DFT results

[BEEF-vdW] tetragonal Zn₂RuY₂ (I4/mmm): unit cell volume (Z = 2) = 206.5 Å³
[r2SCAN+U] Ag3V4O12 (C2): unit cell volume = 551.0 Å³, number of formula units Z = 2, volume per atom = 14.50 Å³
[GGA-PBEsol] monoclinic Cu₂Au₃Pd₂Si₃ (P2/m): unit cell volume = 151.5 Å³, number of formula units Z = 1
[GGA-PBEsol] tetragonal CdHf₂ (I4/mmm): unit cell volume = 125.5 Å³, number of formula units Z = 2
[MACE-MPA-0 (machine-learned potential)] HfZrTi2O8 (Imm2): unit cell volume (24 atoms) = 284.0 Å³
[GGA-PBEsol] tetragonal Ni₂CeP₂ (I4/mmm): unit cell volume (Z = 2) = 141.8 Å³
[HSE06] TaO(AsO4) (Pnma): unit cell volume = 441.0 Å³, number of formula units Z = 4
[r²SCAN] monoclinic AgAs₂O₆ (C2/m): unit cell volume (18 atoms) = 198.5 Å³, volume per atom = 11.03 Å³
[r²SCAN] Pd8Au3 (C2/m): unit cell volume = 343.9 Å³, number of formula units Z = 2
[vdW-DF-cx] orthorhombic VZrSi₂ (Immm): unit cell volume (8 atoms) = 124.4 Å³
[LDA] rhombohedral GaBiF₆ (R3̄): unit cell volume (hexagonal axes) = 321.8 Å³, number of atoms in the cell = 24
[MACE-MPA-0+D3(BJ) (machine-learned potential)] rhombohedral InS (R3m): unit cell volume (hexagonal axes) = 323.6 Å³, number of atoms in the cell = 12, volume per atom = 26.96 Å³
[r²SCAN] LiRu2(P2O7)2 (P-1): unit cell volume = 252.8 Å³, number of atoms in the cell = 21
[PBEsol+D3(BJ)] tetragonal Al₂SbAs (P4̄m2): unit cell volume = 100.8 Å³, number of formula units Z = 1
[r²SCAN] Mg3ZnSi2O8 (Cm): unit cell volume = 244.8 Å³, number of formula units Z = 2, volume per atom = 8.743 Å³
[HSE06] orthorhombic Rh₂Fe₂SrBaP₄ (C222): unit cell volume = 359.3 Å³, number of formula units Z = 2
[LDA] orthorhombic ordered K₀.₂₅Rb₀.₇₅HPo (Imm2): unit cell volume = 732.3 Å³, number of atoms in the cell = 24
[rVV10] monoclinic Mo₃TaS₆Te₂ (Cm): unit cell volume (24 atoms) = 501.8 Å³
[r²SCAN] orthorhombic AgLaCaS₃ (Cmcm): unit cell volume (Z = 4) = 573.8 Å³, volume per atom = 23.91 Å³
[GGA-PBEsol] monoclinic IrCdRbCl₆ (C2): unit cell volume (18 atoms) = 525.9 Å³
[SevenNet-l3i5 (machine-learned potential)] monoclinic NbBiSb₂O₁₀ (Pm): unit cell volume (14 atoms) = 206.4 Å³
[r²SCAN] monoclinic Ga₃Rh₂Ba₂ (C2/m): unit cell volume = 322.3 Å³, number of atoms in the cell = 14, volume per atom = 23.02 Å³
[HSE06+D3] tetragonal Sb₂OSe₂ (P4/nmm): unit cell volume = 209.4 Å³, number of atoms in the cell = 10
[LDA] trigonal Ca₂BaBr₆ (P3̄1m): unit cell volume = 304.3 Å³, number of formula units Z = 1, volume per atom = 33.81 Å³
[GGA-PBEsol] CuNiO2 (C2/m): unit cell volume = 74.29 Å³, number of atoms in the cell = 8
[r²SCAN] cubic Al₂Ta (Fm3̄m): unit cell volume (Z = 4) = 242.3 Å³
[GGA-PBE] monoclinic SnZnNa₂O₄ (Pc): unit cell volume = 243.0 Å³, number of formula units Z = 2
[rev-vdW-DF2] WC (R3m): unit cell volume (hexagonal axes, 12 atoms) = 125.6 Å³
[PET-OMAD-S+D3(BJ) (machine-learned potential)] hexagonal Ga₂SeS (P6̄m2): unit cell volume = 172.7 Å³, number of formula units Z = 2
[r²SCAN] rhombohedral VTiLa₂O₆ (R3̄): unit cell volume (hexagonal axes) = 366.3 Å³, number of formula units Z = 3
[GGA-PBEsol] monoclinic AuO (P2₁/c): unit cell volume = 116.0 Å³, number of atoms in the cell = 8
[WC] tetragonal Ga₆AgLa (P4/mmm): unit cell volume = 156.4 Å³, number of atoms in the cell = 8